Ni5AsTe2 (I4/mmm) / PBEsol+DMFT / γ: 16.320 mJ/(mol K²)